1. Pt2CuGe (I4/mmm): r²SCAN unit-cell volume (8 atoms) 113.5 Å³
2. Sr2HfTiO6 (Pc): r²SCAN volume of the unit cell 257.0 Å³, number of atoms in the cell 20